DFT results

Within HSE06 + spin-orbit coupling, the interface of AlxGa1−xN (x = 0.375) with In0.3125Al0.4375Ga0.25N, pseudomorphic on In0.0625Ga0.9375N(0001) is found to have a conduction band offset (In0.3125Al0.4375Ga0.25N relative to Al0.375Ga0.625N) of -0.747 eV, a calculated band gap of Al0.375Ga0.625N of 3.764 eV and a calculated band gap of In0.3125Al0.4375Ga0.25N of 2.766 eV.
Within WC, the neutral point defect La_{i} in calcium lanthanum telluride (CaLa2Te3) in P-3m1, no. 164 (24-atom cell, from the pure elements) (remark: doubtful: it includes the strain energy of another functional's geometry) is found to have a defect formation energy of 2.75 eV.
Within DFT-PBEsol, V2GaN MAX phase is found to have a ΔH_f of -0.90 eV/atom.
The point defect Zn_{Ga} in β-Ga2O3 in C2/m, no. 12 (site 4i at 0.09 0 0.29) was studied in DFT-HSE06 (remark: further charges may be stable), where its no-phonon line energy for electron trapping by the defect in charge state 0 equals 3.22 eV, its reorganisation energy λ for electron capture by a centre of charge 0 equals 1.25 eV, its ⟨ħω⟩ (e⁻ capture, initial q = 0) equals 52 meV, its Huang–Rhys factor (lower bound) for electron capture in the 0 charge state equals 23.9, its classical NMP barrier (e⁻ capture, initial charge state 0) equals 0.78 eV and its vertical emission energy for radiative electron capture by the 0 state equals 1.97 eV.
zirconium zinc phosphide (Zr4ZnP) in P4/mcc, no. 124 was studied in DFT-r2SCAN, where its imaginary part of the interband dielectric function at 0.5 eV equals 78, its imaginary part of the interband dielectric function at 0.75 eV equals 59, its imaginary part of the interband dielectric function at 1 eV equals 38, its imaginary part of the interband dielectric function at 1.25 eV equals 30, its imaginary part of the interband dielectric function at 1.5 eV equals 24 and its imaginary part of the interband dielectric function at 2 eV equals 21.
Within r2SCAN+rVV10, Mo8C15O8N3Cl16 in C2, no. 5 (remark: the magnetic order is undecided) is found to have a net spin moment of 0.05 μB per atom.
P63/mmc LiO(0001) on P63/mmc BaNiO3(10-10) was studied in r2SCAN+rVV10, where its interface separation energy equals 1.46 J m-2, its minimum atom–atom distance between film and substrate equals 1.79 Å and its potential step due to the interface dipole equals 0.407 eV.
Within r2SCAN + spin-orbit coupling, electrons in AgGaTe2 in I-42d (remark: The undoped crystal's own electrons and holes change the coefficient by 10 μV/K or more up to 10¹⁸ per cm³ at 900 K, and the second set's often at heavier doping and lower temperature too. Those values hang on the gap, and on giving electrons and holes the same relaxation time. r2SCAN usually makes a gap too narrow. HSE06 gives these bands a gap of 1.05 eV) is found to have a thermoelectric power (TEP) at 600 K with doping of 1e+18 per cubic centimetre of -272 μV/K, a thermoelectric power (TEP) at 600 K with doping of 1e+19 per cubic centimetre of -115 μV/K and a thermoelectric power (TEP) at 600 K with doping of 1e+20 per cubic centimetre of -75 μV/K.
amorphous germanium-tellurium-selenium (39 at.% Ge, 39 at.% Te and 22 at.% Se) was studied in r2SCAN+rVV10 (remark: a learned potential made the glass), where its density (d) equals 5.128 g cm⁻³, its E equals 23.850 GPa, its CN_avg equals 2.770, its average bond length d_avg equals 2.571 Å and its formation energy E_f equals -0.028 eV/atom.
barium silver niobium sulfide (Ba3AgNbS6) in R-3c, no. 167 was studied in r2SCAN+rVV10, where its EFG V_zz (Ag) equals -2.16 ×10²¹ V/m², its EFG asymmetry (Ag) equals 0.00, its EFG V_zz (Ba) equals -6.35 ×10²¹ V/m², its EFG asymmetry (Ba) equals 0.68, its magnitude of C_Q(Ba) equals 36.2 MHz and its Ba NQR frequency ν_NQR (highest line) equals 19.4 MHz.
Within DFT-r2SCAN, scandium magnesium oxide (Sc2MgO) in R3m, no. 160 is found to have an electron count per formula unit in the interstitial region of 0.78.
Within DFT-r2SCAN, barium palladium silicide (BaPd2Si2) in C2/m, no. 12 is found to have a plasma energy of 3.63 eV, a √⟨v_F²⟩ of 6.07 ×10⁵ m/s, a resistivity–mean free path product (ρλ) of 23.4 ×10⁻¹⁶ Ω m², a ħω_p,min of 3.50 eV, a largest intraband plasma frequency of 3.87 eV and a ρ_0λ along the best axis of 21.5 ×10⁻¹⁶ Ω m².
copper cadmium fluoride (CuCd2F8) in C2/m, no. 12 was studied in r2SCAN shifted to the HSE06 gap, where its calculated offset of the absorption onset above the band gap equals 0.03 eV, its photon energy at which the direct absorption coefficient reaches 10 μm⁻¹ equals 1.02 eV, its direct absorption coefficient at 589 nm equals 22 per μm and its ideal solar cell efficiency η (thickness L = 0.5 μm, direct absorption) equals 30.1 %.
Ba2SnTe2S2 in P21/m was studied in r2SCAN + spin-orbit coupling, where its spin-orbit-induced spin splitting in the valence band equals 0.00 meV, its coefficient α of the SOC-induced valence-band spin splitting equals 0.00 eV Å, its conduction-band spin splitting Δ_c equals 0.00 meV and its linear spin-splitting coefficient of the conduction band equals 0.00 eV Å.
barium scandium oxide (Ba3Sc4O9) in R-3m, no. 166 was studied in DFT-r2SCAN, where its average Bader volume of Ba equals 23.3 Å^3, its average Bader volume of Sc equals 8.5 Å^3 and its average Bader volume of O equals 14.0 Å^3.
Rb2Y2Te3S in P3m1, no. 156 was studied in r2SCAN+rVV10, where its atomic volume equals 34.1 A^3/atom.
trirutile LiNbWO6 was studied in DFT-r2SCAN, where its in-plane (ab) hole effective mass equals 2.1 m₀ and its m_h* along c equals 12 m₀.
intermetallic NiRh2Zn8 in Immm, no. 71 was studied in DFT-r2SCAN, where its calculated VBM–CBM gap equals 0.00 eV.
Within r2SCAN+rVV10, Fm-3m Al(110) on P-4m2 AlGaAs2(100) [zincblende (110)] (remark: this method failed a lab check: work of separation) is found to have an interface separation energy of 1.16 J m-2.
Within r2SCAN+rVV10, the Th3AsN3 (10-10) surface in R-3, no. 148 (remark: about 0.8 eV more on a face of like energy) is found to have a surface semilocal IP of 2.82 eV and a surface electron affinity χ from a semilocal functional of 2.35 eV.
Cs3PaU2As6 in C2/m was studied in r2SCAN+rVV10, where its calculated VBM–CBM gap equals 0.82 eV.
intermetallic Sc11Ir4Ga9 in Cmmm, no. 65 was studied in DFT-r2SCAN, where its Sc–Ir nearest-neighbor distance equals 2.59 Å, its Ir–Ga nearest-neighbor distance equals 2.73 Å and its Sc–Ga nearest-neighbor distance equals 2.89 Å.
NaBC in P63/mmc, no. 194 (-1.5% biaxial strain in the (0001) plane) was studied in DFT-PBEsol, where its lowest optical-branch frequency at the BZ center (negative for an imaginary mode) equals 156.5 cm^-1.
NdPt3B in P4mm was studied in DFT-r2SCAN, where its elastic modulus c11 equals 262 GPa, its elastic modulus c12 equals 159 GPa, its elastic modulus c13 equals 142 GPa, its elastic modulus c33 equals 263 GPa, its elastic modulus c44 equals 56.6 GPa and its elastic modulus c66 equals 116 GPa.
The point defect Al_{Sn} in ordered Sn0.25Ge0.75 in R-3m, no. 166 (1 in 8) was studied in DFT-r2SCAN, where its lattice parameter along the a axis equals 4.146 Å, its unit-cell edge length c equals 41.04 Å, its average distance from the dopant site to its 4 nearest neighbors equals 2.516 Å and its relative change in volume per atom equals -1.488 %.
intermetallic HfFeGa in Amm2, no. 38 was studied in DFT-r2SCAN, where its atomic volume equals 15.4 A^3/atom.
LaYAg2 in Fm-3m was studied in PET-MAD-S 1.6 (machine-learned potential), where its atomic volume equals 25.9 A^3/atom.
Within DFT-r2SCAN, intermetallic Ti5Mn4Ag in P4/mmm, no. 123 (remark: the magnetic order is undecided) is found to have a net spin moment of 0.21 μB per atom.
Within r2SCAN+U, nickel oxide (Ni15O28) in P-1, no. 2 is found to have an effective mass of holes at 6° to the c-axis of 3.1 m₀, a hole effective mass along the a axis of 14 m₀ and a hole effective mass m_h* at 5° from the b* axis of 42 m₀.
potassium copper selenide (KCu2Se2) in I4/mmm, no. 139 was studied in DFT-r2SCAN, where its unscreened plasma frequency equals 2.6 eV, its rms Fermi velocity equals 0.33 ×10⁶ m/s, its ω_log equals 9.6 meV, its α²F(ω)/ω-weighted RMS phonon energy equals 13 meV, its electron-phonon coupling constant λ times mean square phonon energy equals 43 meV² and its λ-weighted median phonon energy equals 9.4 meV.
Within r2SCAN with HSE06 band edges, the point defect Mg_{Al} in calcium aluminum nitride (Ca3AlN3) in P21/c, no. 14 is found to have a (0/1-) level relative to the valence band maximum of 0.73 eV and a (0/1-) level's depth below the conduction band minimum of 2.91 eV.
The (011) surface of erbium rhodium silicide (ErRh3Si2) in Imma, no. 74 (top layer Er, then 2 Rh) was studied in DFT-r2SCAN, where its work function φ equals 4.05 eV.